Simulation summary

Within GGA-PBEsol, RuCaP [P4/nmm] is found to have a conventional cell volume of 110.0 Å³, a number of formula units Z of 2 and a volume per atom of 18.34 Å³.